[r²SCAN] CaTaAsO₆ (P3̄1c, No. 163): lattice vibrational free energy at 50 K = 73 meV/atom, lattice vibrational free energy at 100 K = 71 meV/atom, lattice vibrational free energy at 200 K = 63 meV/atom, lattice vibrational free energy at 298 K = 48 meV/atom, lattice vibrational free energy at 600 K = -33 meV/atom, lattice vibrational free energy at 1000 K = -194 meV/atom
[r2SCAN+U] ZnNiPtO₄ (Imma, No. 74): lattice vibrational free energy at 50 K = 69 meV/atom, lattice vibrational free energy at 100 K = 67 meV/atom, lattice vibrational free energy at 200 K = 59 meV/atom, lattice vibrational free energy at 298 K = 44 meV/atom, lattice vibrational free energy at 600 K = -38 meV/atom, lattice vibrational free energy at 1000 K = -202 meV/atom
[r²SCAN] RbAg(NO₃)₂ (P2₁/c, No. 14): lattice vibrational free energy at 50 K = 87 meV/atom, lattice vibrational free energy at 100 K = 83 meV/atom, lattice vibrational free energy at 200 K = 66 meV/atom, lattice vibrational free energy at 298 K = 42 meV/atom, lattice vibrational free energy at 600 K = -64 meV/atom, lattice vibrational free energy at 1000 K = -256 meV/atom
[r²SCAN] La(BF₄)₃ (P6₃/m, No. 176): lattice vibrational free energy at 50 K = 81 meV/atom, lattice vibrational free energy at 100 K = 78 meV/atom, lattice vibrational free energy at 200 K = 66 meV/atom, lattice vibrational free energy at 298 K = 46 meV/atom, lattice vibrational free energy at 600 K = -46 meV/atom, lattice vibrational free energy at 1000 K = -221 meV/atom
[r²SCAN] rhombohedral Mn₅Al₈: lattice vibrational free energy at 50 K = 44 meV/atom, lattice vibrational free energy at 100 K = 42 meV/atom, lattice vibrational free energy at 200 K = 30 meV/atom, lattice vibrational free energy at 298 K = 9 meV/atom, lattice vibrational free energy at 600 K = -98 meV/atom, lattice vibrational free energy at 1000 K = -298 meV/atom
[r²SCAN] PbB4O7 (Pmn21): lattice vibrational free energy at 50 K = 117 meV/atom, lattice vibrational free energy at 100 K = 116 meV/atom, lattice vibrational free energy at 200 K = 111 meV/atom, lattice vibrational free energy at 298 K = 102 meV/atom, lattice vibrational free energy at 600 K = 48 meV/atom, lattice vibrational free energy at 1000 K = -72 meV/atom
[r2SCAN+rVV10] chalcopyrite AgAlTe₂: lattice vibrational free energy at 50 K = 25 meV/atom, lattice vibrational free energy at 100 K = 18 meV/atom, lattice vibrational free energy at 200 K = -9 meV/atom, lattice vibrational free energy at 298 K = -47 meV/atom, lattice vibrational free energy at 600 K = -206 meV/atom, lattice vibrational free energy at 1000 K = -477 meV/atom
[r²SCAN] phenakite-type BeP₂N₄: lattice vibrational free energy at 50 K = 122 meV/atom, lattice vibrational free energy at 100 K = 122 meV/atom, lattice vibrational free energy at 200 K = 120 meV/atom, lattice vibrational free energy at 298 K = 114 meV/atom, lattice vibrational free energy at 600 K = 71 meV/atom, lattice vibrational free energy at 1000 K = -33 meV/atom